Simulation summary

compound; symmetry; functional; cell volume V (Z = 2) [Å³]
ZrSb2; P4/nmm; PBEsol; 142.7